With r²SCAN, we obtain for LaRuSi3 (I4mm) a total spin moment of 0.00 μB/formula unit. With SCAN+rVV10, we obtain for Na2ScCrO4 (P2/m) (remark: another spin order may be lower) a total spin moment of 3.00 μB/formula unit. Calculations on Sc2V3O6 (Pnma) with r²SCAN+U yield a total spin moment of 0.00 μB/formula unit. Calculations on SnTcO4 (I4_1md) with r²SCAN yield a total spin moment of 0.00 μB/formula unit. With r²SCAN+SOC, we obtain for Y3Co2Ga (P4/mmm) (remark: doubtful; other calculations of this phase find no net moment) a total spin moment of 1.44 μB/formula unit. Calculations on SrCaAg2As2 (P-3m1) with rev-vdW-DF2 yield a total spin moment of 0.00 μB/formula unit. With HISS, we obtain for Fe3Pt12Al (P4/mmm) (remark: other calculations of this phase find no net moment) a total spin moment of 7.73 μB/formula unit. With r²SCAN, we obtain for Ga2SiN3 (C2/m) a total spin moment of 0.00 μB/formula unit. With r²SCAN, we obtain for Cu2GeO3 (Cmc2_1) a total spin moment of 0.00 μB/formula unit. Calculations on Si2CNF (P3m1) with r²SCAN+rVV10 yield a total spin moment of 0.00 μB/formula unit. Calculations on Pt3Te4 (R3m) with r²SCAN+rVV10 yield a total spin moment of 0.00 μB/formula unit. Calculations on thallium selenite (Tl2SeO3) (P6_3) with r²SCAN+rVV10 yield a total spin moment of 0.00 μB/formula unit.